Computed values

formula, space group, method, unit cell volume [Å³], number of formula units Z
Sc3C2, P-3m1, HSE06, 83.60, 1